{"formula": "Fe2Pt2PdNi2", "sg": "C2/m", "xc": "PBEsol", "shortest Pd nearest-neighbour distance [angstrom]": 2.603, "maximum distance from Pd to its first-shell neighbors [angstrom]": 2.674}